DFT-r2SCAN run on ordered Si0.5Ge0.4Sn0.1 (No. 44), uniaxial [001] strain of -2.4% finished: strain energy E_s = 4.477 meV/atom, σ (uniaxial, tension positive) = -2.559 GPa
r²SCAN shifted to the HSE06 gap run on RbPb2P5O15 (No. 7) finished: refractive index n along [100] at λ = 589 nm = 1.72, refractive index n_b at 589 nm = 1.73, index of refraction at 589 nm for light polarized perpendicular to the ab-plane = 1.73